Task: estimate the DFT (r2SCAN) result for NaPt (space group P6$_{3}$/mmc).
Answer: cell volume V (4 atoms) 66.04 Å³

Q: What does PET-OMat-S (machine-learned potential) give for TiMo$_{2}$Si$_{3}$C$_{6}$ (space group P3m1)?
A: The cell volume V (Z = 1) is 141.0 Å³.

Q: What does DFT-PBEsol give for HfZrV$_{2}$Si$_{2}$ (space group I4mm)?
A: The cell volume V is 189.0 Å³ and the number of formula units Z is 2.

Task: estimate the r²SCAN+U result for Sr2CoUO6 (space group P21/c).
Answer: cell volume V 276.8 Å³ and number of atoms in the cell 20